Within r2SCAN+rVV10 with HSE06 band edges, a SiO2(100) [P41212]/triclinic HfZrO4(101) [baddeleyite (-101)] junction is found to have a VBM of SiO2 relative to HfZrO4 of -0.241 eV and a CBM of SiO2 relative to HfZrO4 of 1.95 eV.
Within DFT-r2SCAN, YTiIr2 (Fm-3m) is found to have a reflectance at 450 nm of 42 %, a reflectance at 550 nm of 44 %, a reflectance at 633 nm of 56 % and a reflectance at 650 nm of 59 %.
Within DFT-HSE06, the (010) face of monoclinic ordered Ga0.5Al0.5As0.25Sb0.75 (Cm) (8.5 Å thick film) is found to have an E_vac − E_CBM of 3.8 eV.
Within DFT-r2SCAN, orthorhombic Na5PbO4 (Pmmn) is found to have a magnetic moment per atom of 0.0 Bohr magnetons per atom.
tetragonal Ni15Cu4Ga (P4/mmm) was studied in DFT-r2SCAN, where its magnetic moment per atom equals 0.4 Bohr magnetons per atom.
tetragonal NaReF8 (P4/nmm) was studied in DFT-r2SCAN, where its V_zz at the Na nucleus equals 0.29 ×10²¹ V/m², its asymmetry parameter η of the Na EFG tensor equals 0.00, its Na quadrupolar coupling constant C_Q (absolute value) equals 0.725 MHz, its highest Na NQR frequency equals 0.363 MHz, its V_zz at the Re nucleus equals 22.6 ×10²¹ V/m² and its asymmetry parameter η of the Re EFG tensor equals 0.00.
monoclinic Sm2(CN2)3 (C2/m) (at 600 kelvin) was studied in DFT-r2SCAN, where its cutoff frequency for 50% of the phonon heat transport in 100 nm grains equals 76 cm⁻¹.
Within r2SCAN+rVV10, monoclinic VWTe4 (Cm) is found to have an elastic modulus c46 of -16.4 GPa.